First-principles data

ScW5 [Cmmm] was studied in rSCAN, where its DOS within ~0.2 eV of E_F equals 0.623 states/eV per atom.